Calculated properties

Q: What does r²SCAN give for C13H10Br2FNO [P-1, #2]?
A: The Eg (r2SCAN, no SOC) is 2.42 eV.